Calculated properties

Ca5Ge3H [I4/mcm]
functional: r²SCAN
remark: metallic, and in good metals electrons carry most of the heat
B/G ratio: 1.38
vl: 5.27 km/s
transverse elastic wave velocity vt: 3.20 km/s
average sound velocity: 3.53 km/s
characteristic Debye temperature Θ: 365 K
minimum lattice thermal conductivity: 0.78 W/m·K